Computed values

compound & space group & case & method & remark & result \\
\hline
Rh2InSi & P4/mmm & - & r2SCAN+rVV10 & - & calculated energy band gap 0.00 eV \\
CdAl$_{4}$As$_{4}$Se & R3m & selenium vacancy & r2SCAN with HSE06 band edges & further charges may be stable & N$_{unpaired}$ (q = +2) 0.00; N$_{unpaired}$ (q = 0) 0.00; N$_{unpaired}$ (q = -1) 1; N$_{unpaired}$ (q = -2) 0.00 \\
Ba$_{4}$Au$_{3}$Br & Cmmm & - & r²SCAN & - & shear modulus μ 12.3 GPa; Young's modulus 32.2 GPa; Poisson coefficient 0.30; crystal density 6.70 g/cc; hydrostatic bulk modulus 27.4 GPa; universal anisotropy index (5G_V/G$_{R}$ + K$_{V}$/K$_{R}$ − 6) 1.1 \\
monoclinic zirconium(IV) oxide & - & oxygen vacancy paired with zirconium-site hafnium & r²SCAN & at or just beyond a band edge in HSE06 & E(−/2−) - E$_{VBM}$ 4.40 eV \\
CdGe$_{2}$O$_{5}$ & P-1 & - & r²SCAN & - & mean Cd on-site force constant 136 N/m; mean Ge on-site force constant 491 N/m; mean O on-site force constant 265 N/m \\
VZn & P21/m & - & r²SCAN & - & V 3d orbital occupancy per atom 4.1; occupied V 3d band center relative to the Fermi level -1.44 eV; Zn 3d orbital occupancy per atom 9.9; occupied Zn 3d band center relative to the Fermi level -7.51 eV \\
Y$_{3}$PdZn$_{3}$Si$_{2}$ & P-62m & - & r²SCAN & - & B$_{0}$ 92 GPa \\
Al (100) (Fm-3m) deposited on Bi$_{2}$MoO$_{6}$ (110) (Pca2$_{1}$) & - & - & r2SCAN+rVV10 with HSE06 band edges & this method failed a lab check: a barrier's change between two metals on one substrate & barrier height Φ$_{Bn}$ 0.00 eV; barrier height Φ$_{Bp}$ 3.05 eV \\